compound	symmetry	method	net magnetization [Bohr magnetons per atom]
Fe2Cu2Al3	No. 65	r²SCAN	0.00